Simulation summary

| Compound | Symmetry | Functional | Density of states at the Fermi level [per eV per atom] |
|---|---|---|---|
| NiRh2 | P4/nmm | r2SCAN | 1.16 |
| NaEu₄S₅ | I4/m | r²SCAN+rVV10 | 1.12 |